DFT results

Crystal & Space group & Functional & Result \\
\hline
Pd3PtAg3 & R-3 & DFT (r2SCAN) & ωp 3.26 eV; rms Fermi velocity ⟨v_F²⟩^(1/2) 3.11 ×10⁵ m/s; ρ0λ product 17.7 ×10⁻¹⁶ Ω m²; minimum plasma frequency 3.02 eV; max. plasma freq. 3.68 eV; ρλ product along the best axis 13.8 ×10⁻¹⁶ Ω m² \\
Y4Ga3Sn & Imm2 & DFT (r2SCAN) & ωp 2.50 eV; rms Fermi velocity ⟨v_F²⟩^(1/2) 3.16 ×10⁵ m/s; minimum plasma frequency 1.65 eV; max. plasma freq. 3.13 eV \\
Hf2In2C & R-3m & DFT (r2SCAN) & ωp 4.90 eV; rms Fermi velocity ⟨v_F²⟩^(1/2) 7.37 ×10⁵ m/s; ρ0λ product 15.4 ×10⁻¹⁶ Ω m²; minimum plasma frequency 2.37 eV; max. plasma freq. 5.76 eV; ρλ product along the best axis 11.2 ×10⁻¹⁶ Ω m² \\
ZrTi2NiPd3As4 & Pm & DFT (r2SCAN) & ωp 1.03 eV; rms Fermi velocity ⟨v_F²⟩^(1/2) 2.25 ×10⁵ m/s; ρ0λ product 108 ×10⁻¹⁶ Ω m²; minimum plasma frequency 0.86 eV; max. plasma freq. 1.12 eV; ρλ product along the best axis 89.2 ×10⁻¹⁶ Ω m² \\
CuNiIO6 & P42nm & DFT (r2SCAN) & ωp 0.30 eV; rms Fermi velocity ⟨v_F²⟩^(1/2) 1.46 ×10⁵ m/s; ρ0λ product 929 ×10⁻¹⁶ Ω m²; minimum plasma frequency 0.22 eV; max. plasma freq. 0.34 eV; ρλ product along the best axis 817 ×10⁻¹⁶ Ω m² \\
Zr5In4Al & P4/mmm & DFT (r2SCAN) & ωp 4.45 eV; rms Fermi velocity ⟨v_F²⟩^(1/2) 5.44 ×10⁵ m/s; ρ0λ product 14.1 ×10⁻¹⁶ Ω m²; minimum plasma frequency 2.52 eV; max. plasma freq. 5.16 eV; ρλ product along the best axis 10.4 ×10⁻¹⁶ Ω m² \\
Cu3Te2 & P21/m & DFT (r2SCAN) & ωp 3.41 eV; rms Fermi velocity ⟨v_F²⟩^(1/2) 4.81 ×10⁵ m/s; ρ0λ product 22.4 ×10⁻¹⁶ Ω m²; minimum plasma frequency 2.15 eV; max. plasma freq. 3.99 eV; ρλ product along the best axis 17.2 ×10⁻¹⁶ Ω m² \\
PdGaO2 & R-3m & DFT (r2SCAN) & ωp 3.86 eV; rms Fermi velocity ⟨v_F²⟩^(1/2) 7.43 ×10⁵ m/s; ρ0λ product 24.6 ×10⁻¹⁶ Ω m²; minimum plasma frequency 1.08 eV; max. plasma freq. 4.66 eV; ρλ product along the best axis 16.9 ×10⁻¹⁶ Ω m² \\
SrCoSi & P4/nmm & r2SCAN+rVV10 & ωp 3.34 eV; rms Fermi velocity ⟨v_F²⟩^(1/2) 4.57 ×10⁵ m/s; ρ0λ product 20.6 ×10⁻¹⁶ Ω m²; minimum plasma frequency 3.19 eV; max. plasma freq. 3.62 eV; ρλ product along the best axis 18.5 ×10⁻¹⁶ Ω m² \\
YCuGa5 & P4/mmm & DFT (r2SCAN) & ωp 6.41 eV; rms Fermi velocity ⟨v_F²⟩^(1/2) 8.88 ×10⁵ m/s; ρ0λ product 11.4 ×10⁻¹⁶ Ω m²; minimum plasma frequency 5.74 eV; max. plasma freq. 6.72 eV; ρλ product along the best axis 10.8 ×10⁻¹⁶ Ω m² \\
Ti3NbCo & C2/m & DFT (r2SCAN) & ωp 3.19 eV; rms Fermi velocity ⟨v_F²⟩^(1/2) 2.49 ×10⁵ m/s; ρ0λ product 13.1 ×10⁻¹⁶ Ω m²; minimum plasma frequency 2.34 eV; max. plasma freq. 4.28 eV; ρλ product along the best axis 7.73 ×10⁻¹⁶ Ω m² \\
Nb3ZnC & Cmcm & DFT (r2SCAN) & ωp 3.27 eV; rms Fermi velocity ⟨v_F²⟩^(1/2) 3.24 ×10⁵ m/s; ρ0λ product 15.6 ×10⁻¹⁶ Ω m²; minimum plasma frequency 2.37 eV; max. plasma freq. 4.46 eV; ρλ product along the best axis 8.94 ×10⁻¹⁶ Ω m² \\